{"compound": "In2AgAu8", "space_group": "Immm", "system": "(001) surface plane, film thickness 17.7 Å", "method": "HSE06", "electronic density of states near the Fermi level (within about 0.2 eV) [states/eV per atom]": 0.275}
{"compound": "MgPd2O3", "space_group": "Immm", "method": "PBEsol", "average volume per atom [A^3/atom]": 11}
{"compound": "CdAgCl3", "space_group": "C2/m", "method": "r2SCAN+rVV10", "shortest Ag–Cl distance [Å]": 2.49, "shortest Cd–Cl distance [Å]": 2.55}
{"compound": "TaHfW2", "space_group": "Fm-3m", "method": "r2SCAN", "electronic density of states near the Fermi level (within about 0.2 eV) [states/eV per atom]": 1.071, "average vF [10⁵ m/s]": 5.927, "polycrystalline shear modulus in the Voigt-Reuss-Hill approximation [GPa]": 70.04, "Hill-averaged Young's modulus [GPa]": 190.0, "C11 [GPa]": 309.5, "C12 [GPa]": 175.8}
{"compound": "YLaF6", "space_group": "P42/m", "method": "r2SCAN", "average electron effective mass [mₑ]": 32.00}
{"compound": "TiWS2Se2", "space_group": "P3m1", "method": "r2SCAN+D3(BJ)", "E_form [eV atom⁻¹]": -1.0}
{"compound": "CdAg2SiS4", "space_group": "Pc", "method": "derived from DFT (r2SCAN)", "Eg (r2SCAN starting point of G0W0) [eV]": 1.86}
{"compound": "Ca2InSn", "space_group": "P4/mmm", "method": "r2SCAN", "Re(ε) at 633 nm": -11, "imaginary relative permittivity (2nk) at 633 nm": 9.8}
{"compound": "FeSi2", "space_group": "Fm-3m", "system": "+1% biaxial strain in the (111) plane", "method": "r2SCAN", "electronic density of states near the Fermi level (within about 0.2 eV) [states/eV per atom]": 0.843, "average vF [10⁵ m/s]": 4.202, "energy relative to the unstrained structure [meV per atom]": 1.884, "average in-plane stress (σxx + σyy)/2 (tensile > 0) [GPa]": 2.328}
{"compound": "PtRh2Mo", "space_group": "Amm2", "method": "r2SCAN", "lightness (L*)": 85, "colour parameter a*": 0.00, "CIELAB b*": -4, "C* (CIELAB color)": 4}
{"compound": "hexagonal Cd(10-11) deposited on η′-Cu6Sn5(110)", "method": "r2SCAN+rVV10", "work of separation W_sep [J m⁻²]": 1.64, "minimum interfacial distance [Å]": 2.58, "junction contact potential [eV]": -0.23}
{"compound": "Ga3Fe2Ca", "space_group": "Cmcm", "method": "r2SCAN", "average volume per atom [A^3/atom]": 17}
{"compound": "CuIn0.35Al0.65Te2", "space_group": "I-42d", "system": "random alloy", "method": "r2SCAN+rVV10", "average volume per atom [A^3/atom]": 28}
{"compound": "C2/m As2Te3(100) on R-3m RbTmS2(0001)", "method": "r2SCAN+rVV10", "work of separation W_sep [J m⁻²]": 0.23, "minimum interfacial distance [Å]": 3.62, "interface dipole Δ [eV]": 2.43}
{"compound": "MgIrPdGa", "space_group": "Pmmm", "method": "r2SCAN", "mean Bader charge on magnesium atoms [e]": 1.62, "mean Bader charge on iridium atoms [e]": -1.37, "mean Bader charge on palladium atoms [e]": -0.85, "mean Bader charge on gallium atoms [e]": 0.60}
{"compound": "ZrSrN2", "space_group": "R-3m", "system": "(10-14) surface plane, top layer N, then SrZr, from the bulk band edges", "method": "r2SCAN", "surface EA [eV]": 2.3}
{"compound": "tetragonal CdSnAs2(110)/cubic CdSe(110) heterojunction", "method": "r2SCAN+rVV10 with HSE06 band edges", "remark": "not checked against measurements", "band offset VBM(CdSnAs2) − VBM(CdSe) [eV]": 0.84, "band offset CBM(CdSnAs2) − CBM(CdSe) [eV]": -0.36}
{"compound": "Eu2SiO7C", "space_group": "P-1", "method": "r2SCAN", "average electron effective mass [mₑ]": 34.00}
{"compound": "a-Si0.61Ti0.25Al0.08Zr0.06O1.96", "method": "r2SCAN with HSE06's shift", "remark": "a learned potential made the glass", "calculated optical band gap Eg from the Tauc plot [eV]": 4.512, "RI at 633 nm": 1.730}
{"compound": "Mg4HgS5", "space_group": "I4/m", "method": "r2SCAN", "magnetization M [μB/atom]": 0.0}
{"compound": "Zr2SbP", "space_group": "P63/mmc", "method": "r2SCAN", "relative increase in electrical resistivity with temperature at 300 K [% per K]": 0.38, "volume resistivity at 77 K [micro-ohm cm]": 4.0, "300 K resistivity of a 8 nm line along the most conductive of the three axes [micro-ohm cm]": 66, "300 K current-weighted mean free path of conduction electrons [nm]": 14, "transport relaxation time τtr (Drude model, 300 K) [fs]": 26, "κe (Wiedemann–Franz, 300 K) [W/mK]": 24}
{"compound": "IrCrHf2", "space_group": "Fm-3m", "method": "r2SCAN + SOC", "μ₀M_spin [T]": 0.15}
{"compound": "CuLuO3", "space_group": "Pbcm", "system": "applied [010]–[001] shear of +2.25%", "method": "MACE-MPA-0 (machine-learned potential)", "energy relative to the unstrained structure [meV per atom]": 1.061, "σ_shear [GPa]": 1.270}
{"compound": "Rh9W2Ti", "space_group": "P4/mmm", "method": "r2SCAN", "remark": "metallic, and in good metals electrons carry most of the heat", "K/μ": 1.70, "longitudinal sound velocity vL [km s⁻¹]": 6.22, "transverse wave speed cT [km s⁻¹]": 3.57, "average sound speed v_avg [km s⁻¹]": 3.96, "θ_Debye [K]": 489, "minimal lattice thermal conductivity (k_min) [W/mK]": 1.3}